With HSE06, we obtain for monoclinic La2HgS4 (#12) a calculated least direct gap of 3.08 eV, a calculated band gap with spin-orbit coupling of 3.08 eV and a calculated least direct gap with spin-orbit coupling of 3.08 eV. With HSE06, we obtain for π-ErBO3 (remark: 4f levels left out) a calculated least direct gap of 7.47 eV. Calculations on trirutile NiTa2O6 with GW (G0W0@r2SCAN) yield a calculated least direct gap of 3.96 eV, a calculated band gap with spin-orbit coupling of 3.89 eV, a quasiparticle weight at valence top of 0.68 and a quasiparticle weight at conduction bottom of 0.75. Calculations on tetragonal Na2HgSe2 (#139) with HSE06 yield a calculated least direct gap of 2.36 eV. With HSE06, we obtain for TlBO3 (Pnma) a calculated least direct gap of 2.57 eV and a calculated band gap with spin-orbit coupling of 2.29 eV. Calculations on hexagonal RaMnO3 (#194) with HSE06 yield a calculated least direct gap of 4.05 eV, a density of 7.60 g/cm³ and an energy above competing phases of -43 meV/atom. With HSEsol, we obtain for parascandolaite (KMgF3) a calculated least direct gap of 9.89 eV. Calculations on monoclinic UOI3 (#12) with HSE06 yield a calculated least direct gap of 1.41 eV. Calculations on triclinic Na4MoSe5 (#1) with r2SCAN yield a calculated least direct gap of 0.93 eV. Calculations on 2H-SnS2 (cell and ions relaxed in r2SCAN+rVV10) with PBEsol-1/2 yield a calculated least direct gap of 2.75 eV. When it is measured, the smallest direct gap is 2.88 eV (CdI2 type, single crystal, forbidden direct transitions, optical absorption). With r2SCAN, we obtain for trigonal K3Li2PdF9 (#164) a calculated least direct gap of 2.04 eV. Calculations on K2ThF6 (Immm) with r2SCAN yield a calculated least direct gap of 7.48 eV and a calculated band gap with spin-orbit coupling of 7.32 eV.